DFT results

We ran HSE06 on Li3Zn3ScTi5O16 (space group P2_1) and found that its HSE06 frequency of the most intense IR mode is 317 1/cm, its integrated molar absorption coefficient of the strongest IR line at the HSE06 level is 2528 km/mol per formula unit, its volume-normalized sum of all IR mode intensities calculated with HSE06 is 99.71 km/mol per Å³, its fraction of the total IR intensity in the strongest line (HSE06) is 9 % and its ω_max(Γ) in HSE06 without LO-TO splitting is 768 1/cm.